Within DFT-r2SCAN, InCuMgLa in No. 216 is found to have a unscreened plasma energy of free electrons of 4.75 eV, a lowest plasmon of 11.70 eV, an interband onset of 0.32 eV, a plasmonic quality −ε1/ε2 at 633 nm of 0.28, a sunlight absorbed by an opaque piece of 42 % and a daylight through a 10 nm film of 26 %.
Au₂ScYSi₂ in No. 156 (P = 12 GPa) was studied in DFT-r2SCAN, where its volume equals 17.4 Å³/atom.
Ga₄Ir₂RuCa in No. 166 was studied in DFT-r2SCAN, where its mean Bader charge (Ca) equals 1.42 e, its mean Bader charge (Ru) equals -0.47 e, its mean Bader charge (Ir) equals -1.32 e and its mean Bader charge (Ga) equals 0.42 e.
Within DFT-r2SCAN, ZrBi₆O₁₂ in No. 148 is found to have a mean Bader charge (Bi) of 2.02 e, a mean Bader charge (Zr) of 2.67 e and a mean Bader charge (O) of -1.23 e.
Ag3OsCl8 in C222 was studied in r2SCAN+rVV10, where its mean Bader charge (Ag) equals 0.68 e, its mean Bader charge (Os) equals 1.57 e and its mean Bader charge (Cl) equals -0.45 e.
ordered Hf₁.₅Ti₀.₅Rh in No. 123 was studied in DFT-r2SCAN, where its shear modulus equals 56.7 GPa, its Young's modulus equals 151 GPa, its Poisson ratio equals 0.34, its density equals 12.1 g/cm³, its hydrostatic bulk modulus equals 154 GPa and its universal anisotropy index equals 0.08.
Within DFT-r2SCAN, Pt₃MnCa₂Ge₄ in No. 115 is found to have a shear modulus of 31.1 GPa, a Young's modulus of 84.9 GPa, a Poisson ratio of 0.37, a density of 8.93 g/cm³, a hydrostatic bulk modulus of 104 GPa and a universal anisotropy index of 0.53.
TaHfSe in No. 129 was studied in DFT-r2SCAN, where its density equals 11.80 g/cm³, its energy above competing phases equals 29 meV/atom, its cohesive energy equals 6.48 eV/atom and its states at Fermi level equals 0.68 per eV per atom.
Within r2SCAN+U, LiCrTiO4 in P4122 is found to have a bulk modulus of 137 GPa.
Within r2SCAN+U shifted to the HSE06 gap, Ca₂CrO₇P in No. 8 is found to have a refractive index at long wavelengths of 1.79, an electronic permittivity of 3.19, a refractive index at 589 nm of 1.83, a birefringence at long wavelengths of 0.069, a birefringence at 589 nm of 0.080 and an onset of direct absorption at 1 per μm of 2.53 eV.
Within DFT-r2SCAN, PdCaGe in No. 189 is found to have an interband ε2 (0.5 eV) of 27, an interband ε2 (0.75 eV) of 45, an interband ε2 (1 eV) of 37, an interband ε2 (1.25 eV) of 23, an interband ε2 (1.5 eV) of 20 and an interband ε2 (2 eV) of 19.
Within DFT-r2SCAN, Cu₄La₃Ge₄ in No. 71 is found to have an absorption of a small sphere in water (400 to 700 nm) of 15 μm²/μm³ and an absorption of a small sphere in water (700 to 1350 nm) of 6.9 μm²/μm³.
In₂AgMg in No. 166 was studied in DFT-r2SCAN, where its mean Bader basin volume (Mg) equals 8.6 Å³, its mean Bader basin volume (Ag) equals 20.9 Å³ and its mean Bader basin volume (In) equals 29.2 Å³.
VMnCoIr in Pmmm was studied in DFT-r2SCAN, where its mean Bader basin volume (V) equals 9.4 Å³, its mean Bader basin volume (Mn) equals 10.2 Å³, its mean Bader basin volume (Co) equals 13.0 Å³ and its mean Bader basin volume (Ir) equals 19.6 Å³.
Li_Mg in triclinic Mg₂B₂O₅ (lattice site 2i, frac. coords [0.27, 0.63, 0.9]) was studied in r2SCAN with HSE06 band edges (remark: further charges may be stable), where its unpaired electrons (charge 0) equals 1 and its unpaired electrons (charge -1) equals 0.00.
Ga₂AgLiTe₄ in No. 82 (ε_[110] = +1.2%, uniaxial) was studied in vdW-DF3-opt1, where its volume equals 29.9 Å³/atom.
Y4IrZn3 in P4/mmm was studied in DFT-r2SCAN, where its colour CIELAB (L*) equals 73, its colour CIELAB (a*) equals 6, its colour CIELAB (b*) equals 0.00 and its colour CIELAB (C*) equals 6.
Within r2SCAN+rVV10, N₂S₄O₂ in No. 2 is found to have an energy above hull of 298 meV/atom, a cohesive energy of 3.56 eV/atom and a density of 2.16 g/cm³.
Within PET-OMat-S (machine-learned potential), BaZnCd in C2/m is found to have a shear modulus (Hill average) of 6.87 GPa, a Young's modulus (Hill average) of 18.85 GPa, a Poisson's ratio (Hill average) of 0.373, a longitudinal speed of sound in a polycrystal of 2.421 km/s, a transverse speed of sound in a polycrystal of 1.090 km/s and an elastic Debye temperature of 117.5 K.
Within DFT-r2SCAN, SnZrRh₂ in No. 139 is found to have a volume of 16.9 Å³/atom.
Within DFT-r2SCAN, Al₂In₂Sr in No. 139 is found to have a colour CIELAB (L*) of 82, a colour CIELAB (a*) of -1, a colour CIELAB (b*) of -2 and a colour CIELAB (C*) of 2.
Within HISS, Ga₂GeS in No. 122 is found to have a volume of 21.8 Å³/atom.
FeZn₂SbO₆ in No. 146 was studied in r2SCAN+U, where its bulk over shear modulus equals 2.37, its longitudinal sound speed equals 7.02 km/s, its transverse sound speed equals 3.64 km/s, its mean sound speed equals 4.08 km/s, its Debye temperature equals 552 K and its minimum lattice thermal conductivity equals 1.6 W/(m K).
orthorhombic YF3 in Pnma was studied in DFT-r2SCAN, where its bulk over shear modulus equals 2.21, its longitudinal sound speed equals 6.23 km/s, its transverse sound speed equals 3.31 km/s, its mean sound speed equals 3.70 km/s, its Debye temperature equals 482 K and its minimum lattice thermal conductivity equals 1.4 W/(m K).